{"compound": "Zr2PtGe2", "space_group": "P4/mbm", "method": "r2SCAN", "plasma frequency [eV]": 2.43, "rms Fermi velocity [×10⁵ m/s]": 2.41, "resistivity times mean free path [×10⁻¹⁶ Ω m²]": 25.1, "lowest plasma frequency [eV]": 2.34, "highest plasma frequency [eV]": 2.59, "resistivity times mean free path along best axis [×10⁻¹⁶ Ω m²]": 21.3}
{"compound": "Zn2Pt5Hf", "space_group": "No. 139", "method": "r2SCAN", "interband ε2 (0.5 eV)": 23, "interband ε2 (0.75 eV)": 31, "interband ε2 (1 eV)": 29, "interband ε2 (1.25 eV)": 21, "interband ε2 (1.5 eV)": 17, "interband ε2 (2 eV)": 21}
{"compound": "CuYBaS3", "space_group": "No. 63", "system": "valence-band holes", "method": "r2SCAN+SOC", "Seebeck coefficient at 300 K (doping 1e+18 per cm³) [μV/K]": 514, "Seebeck coefficient at 300 K (doping 1e+19 per cm³) [μV/K]": 319, "Seebeck coefficient at 300 K (doping 1e+20 per cm³) [μV/K]": 156, "Seebeck coefficient at 300 K (doping 1e+21 per cm³) [μV/K]": 72}
{"compound": "KEuC2O6", "space_group": "No. 15", "method": "r2SCAN", "magnetisation [T]": 0.52}
{"compound": "Rb3Na2ScF9", "space_group": "P-3m1", "method": "r2SCAN", "states at the Fermi level per eV per atom of its element (Sc 3d)": 0.00, "states at the Fermi level per eV per atom of its element (F 2p)": 0.46}
{"compound": "W2O3Br4", "space_group": "No. 12", "method": "r2SCAN+rVV10", "volume [Å³/atom]": 22.7}
{"compound": "TiNi2Al3", "space_group": "P4/mmm", "method": "r2SCAN", "hydrostatic bulk modulus [GPa]": 149}
{"compound": "Sr2MgBiSb", "space_group": "Cmc21", "system": "holes", "method": "HSE06+SOC", "Seebeck coefficient at 300 K (doping 1e+18 per cm³) [μV/K]": 452, "Seebeck coefficient at 300 K (doping 1e+19 per cm³) [μV/K]": 261, "Seebeck coefficient at 300 K (doping 1e+20 per cm³) [μV/K]": 109, "Seebeck coefficient at 300 K (doping 1e+21 per cm³) [μV/K]": 19}
{"compound": "Rh2Pt3Sn", "space_group": "Fddd", "method": "r2SCAN", "field gradient's asymmetry (Rh)": 0.98, "field gradient Vzz (Sn) [×10²¹ V/m²]": 5.00, "field gradient's asymmetry (Sn)": 0.02}
{"compound": "SnSb2Te4", "space_group": "No. 166", "system": "conduction electrons", "method": "HSE06+SOC", "highest power factor over relaxation time (300 K) [×10¹⁰ W/(m K² s)]": 19, "highest power factor over relaxation time (600 K) [×10¹⁰ W/(m K² s)]": 67, "highest power factor over relaxation time (900 K) [×10¹⁰ W/(m K² s)]": 110}
{"compound": "trigonal Ge2Sb2Te5 (0001) on top of trigonal Se (10-10)", "method": "r2SCAN+rVV10", "work of separation [J/m²]": 0.24, "shortest distance across [Å]": 3.44, "interface dipole [eV]": -0.08}
{"compound": "C6H12MnO14P2", "space_group": "No. 2", "method": "HSE06", "electronic permittivity": 2.53, "refractive index": 1.59, "birefringence": 0.185, "reflectance below the gap": 0.052, "electronic polarisability [Å³ per formula unit]": 26.1}
{"compound": "MgB7", "space_group": "C2/m", "system": "Cd substituting for B (site 2 of 5), 1 in 56", "method": "r2SCAN", "lattice constant a [Å]": 10.15, "lattice constant b [Å]": 10.56, "lattice constant c [Å]": 6.093, "mean distance from the doped site to its 3 nearest neighbours [Å]": 2.110, "change in volume per atom [%]": 3.921}
{"compound": "Sr3Li4Ge2N6", "space_group": "No. 12", "system": "conduction electrons", "method": "r2SCAN+SOC", "Seebeck coefficient at 300 K (doping 1e+18 per cm³) [μV/K]": -375, "Seebeck coefficient at 300 K (doping 1e+19 per cm³) [μV/K]": -196, "Seebeck coefficient at 300 K (doping 1e+20 per cm³) [μV/K]": -114, "Seebeck coefficient at 300 K (doping 1e+21 per cm³) [μV/K]": -40}
{"compound": "TlInSiF6", "space_group": "P3m1", "method": "r2SCAN shifted to the HSE06 gap+SOC", "onset of direct absorption at 1 per μm [eV]": 4.66, "calculated onset above band gap [eV]": 0.04, "onset of direct absorption at 10 per μm [eV]": 4.81, "direct absorption at 589 nm [per μm]": 0.00, "efficiency of an ideal solar cell 0.5 μm thick by direct absorption [%]": 0.0}
{"compound": "VCrO4-III", "system": "(112) surface, half a plane of O termination above half a plane of O and O", "method": "r2SCAN+U", "moment within spheres of topmost atoms (Cr) [μB]": 2.27}
{"compound": "Ru4Al3B2", "space_group": "P4/mmm", "system": "holes", "method": "r2SCAN+SOC", "remark": "The undoped crystal's own electrons and holes change the coefficient by 10 μV/K or more up to 10²¹ per cm³ at 300 K, up to 10²¹ at 600 K and up to 10²¹ at 900 K, and the second set's often at heavier doping and lower temperature too. Those values hang on the overlap, and on giving electrons and holes the same relaxation time. r2SCAN can close a real gap. HSE06 gives these bands no gap", "Seebeck coefficient at 900 K (doping 1e+18 per cm³) [μV/K]": 7, "Seebeck coefficient at 900 K (doping 1e+19 per cm³) [μV/K]": 7, "Seebeck coefficient at 900 K (doping 1e+20 per cm³) [μV/K]": 7, "Seebeck coefficient at 900 K (doping 1e+21 per cm³) [μV/K]": 7}
{"compound": "HfMn6Ga2Sn4", "space_group": "P6/mmm", "method": "r2SCAN", "magnetisation [T]": 1.03, "spin polarisation at Fermi level [%]": -42}
{"compound": "HoNdB2N4", "space_group": "No. 155", "method": "r2SCAN", "remark": "4f moments left out", "magnetic moment [μB/atom]": 0.00}
{"compound": "Sn2InSe3", "space_group": "No. 71", "system": "119Sn Mössbauer effect", "method": "r2SCAN+rVV10", "isomer shift against CaSnO3 or SnO2 (Sn) [mm/s]": 3.63, "quadrupole splitting (Sn) [mm/s]": 0.03, "field gradient Vzz (Sn) [×10²¹ V/m²]": -0.35, "field gradient's asymmetry (Sn)": 0.19}
{"compound": "InNaRb2Cl6", "space_group": "No. 14", "method": "r2SCAN+rVV10", "mean Bader basin volume (Rb) [Å³]": 28.3, "mean Bader basin volume (Na) [Å³]": 8.7, "mean Bader basin volume (In) [Å³]": 13.3, "mean Bader basin volume (Cl) [Å³]": 32.7}
{"compound": "Bi8Cs2Se13", "space_group": "No. 11", "method": "r2SCAN+rVV10", "calculated least direct gap with spin-orbit coupling [eV]": 0.41}
{"compound": "MoTeSe on WSeTe", "method": "r2SCAN+rVV10", "binding energy [meV/Å²]": 17.8, "spacing [Å]": 3.71, "interface dipole [eV]": 0.145}
{"compound": "Hf4KCN4", "space_group": "No. 166", "method": "r2SCAN", "mean Bader basin volume (K) [Å³]": 17.3, "mean Bader basin volume (Hf) [Å³]": 10.9, "mean Bader basin volume (C) [Å³]": 13.6, "mean Bader basin volume (N) [Å³]": 14.2}